Computed values

## trigonal PtSi₄C₄Sn (space group No. 156), (112̄0) in-plane biaxial strain of +1.5%, no out-of-plane cell relaxation
PBEsol results
lowest zone-center optical phonon frequency (negative if imaginary): 52.08 cm-1

## GeVF5 (space group C2/c)
HSE06 results
theoretical energy gap: 3.08 eV

## trigonal Sr₂CaBi₂ (space group No. 164)
r2SCAN+SOC results
remark: The undoped crystal's own electrons and holes change the coefficient by 10 μV/K or more up to 10¹⁸ per cm³ at 600 K and up to 10¹⁹ at 900 K, and the second set's often at heavier doping and lower temperature too. Those values hang on the gap, and on giving electrons and holes the same relaxation time. r2SCAN usually makes a gap too narrow. HSE06 gives these bands a gap of 0.32 eV
undoped Seebeck coefficient α at 300 K (scattering rate ∝ DOS): -611 μV K⁻¹
undoped Seebeck coefficient α at 600 K (scattering rate ∝ DOS): -303 μV K⁻¹
undoped Seebeck coefficient α at 900 K (scattering rate ∝ DOS): -184 μV K⁻¹

## tetragonal Sr₅TeSe₄ (space group No. 87)
r2SCAN+rVV10 shifted to the HSE06 gap results
n_∞: 2.21
high-frequency dielectric constant: 4.88
real part of the complex refractive index at 589 nm: 2.33
double refraction at long wavelengths: 0.000
Δn(589 nm): 0.000
Abbe's number: 13

## monoclinic XeF₄(111̄) on a tetragonal ZrSiO₄(110) substrate
r2SCAN+rVV10 results
work of interfacial separation: 0.990 J/m^2
closest atomic contact across the interface: 1.97 angstrom
interface dipole barrier: -0.244 eV

## triclinic C₁₃H₁₆ClN₅O₃PtS (space group No. 2)
r2SCAN+rVV10 results
modulus of the chlorine nuclear quadrupole coupling e²Qq/h: 35.6 MHz
max. NQR freq. (Cl): 18.0 MHz

## tetragonal La₂Cu₂O₂TeSe (space group No. 99)
r²SCAN results
electron density-of-states effective mass: 0.73 m_e
N_C (300 K): 1.6e+19 cm^-3
gap to the next-higher conduction band: 0.21 eV
hole effective mass m_h*: 0.67 m_e
hole density-of-states effective mass: 1.8 m_e
N_v at 300 K: 6.3e+19 cm^-3

## monoclinic Cu₃PdBr₈ (space group No. 12)
r2SCAN+rVV10 shifted to the HSE06 gap results
n_∞: 2.36
high-frequency dielectric constant: 5.56
real part of the complex refractive index at 589 nm: 2.96
double refraction at long wavelengths: 0.819
Δn(589 nm): 1.576
absorption threshold for vertical transitions at α = 1 μm⁻¹: 2.12 eV